Within PBEsol+DMFT, ZrTiGe (I4/mmm) is found to have an electronic heat capacity coefficient γ of 9.414 mJ/(mol K²).
Within PBEsol+DMFT, BaNi2P2 (I4/mmm, no. 139) (+3.6% biaxial strain parallel to (001), zero out-of-plane strain) is found to have an electronic heat capacity coefficient γ of 9.195 mJ/(mol K²).
Within PBEsol+DMFT, BaPd2Sn2 (C2/m, no. 12) (under uniaxial strain of +0.8% in the [100] direction) is found to have an electronic heat capacity coefficient γ of 6.420 mJ/(mol K²).
Within PBEsol+DMFT, Hf2NbC2 (R-3m, no. 166) is found to have an electronic heat capacity coefficient γ of 8.565 mJ/(mol K²).
Within PBEsol+DMFT, NbGaN2 (P3m1, no. 156) is found to have an electronic heat capacity coefficient γ of 4.440 mJ/(mol K²).
The (100) surface plane of Ti2W2CN (I-4m2, no. 119) (6.3 Å thick film) was studied in PBEsol+DMFT, where its electronic heat capacity coefficient γ equals 11.394 mJ/(mol K²).
Mn5C2 (C2/c) was studied in PBEsol+DMFT, where its electronic heat capacity coefficient γ equals 28.427 mJ/(mol K²).
Ag2Li2RhO4 (C2/m, no. 12) was studied in PBEsol+DMFT, where its electronic heat capacity coefficient γ equals 16.992 mJ/(mol K²).
Within PBEsol+DMFT, Sc2CoGa (P4/mmm, no. 123) is found to have an electronic heat capacity coefficient γ of 10.652 mJ/(mol K²).
TiWPtAl3 (Amm2, no. 38) (under uniaxial strain of -3% in the [010] direction) was studied in PBEsol+DMFT, where its electronic heat capacity coefficient γ equals 3.606 mJ/(mol K²).
Hf2Ru6C (Fm-3m, no. 225) was studied in PBEsol+DMFT, where its electronic heat capacity coefficient γ equals 17.433 mJ/(mol K²).
Within PBEsol+DMFT, the (001) surface of TiCoGa2 (Cmcm) (6.2 Å film) is found to have an electronic heat capacity coefficient γ of 9.392 mJ/(mol K²).
Fe2P (I4/mcm, no. 140) was studied in PBEsol+DMFT, where its electronic heat capacity coefficient γ equals 41.16 mJ/(mol K²).
Sc5RuAl4 (P4/mmm) was studied in PBEsol+DMFT, where its electronic heat capacity coefficient γ equals 9.52 mJ/(mol K²).
Within PBEsol+DMFT, the (10-10) surface plane of RuCoNi2 (R-3m, no. 166) (4.4 Å thick film) is found to have an electronic heat capacity coefficient γ of 73.80 mJ/(mol K²).
RuSn2 (I4/mcm, no. 140) was studied in PBEsol+DMFT, where its electronic heat capacity coefficient γ equals 4.857 mJ/(mol K²).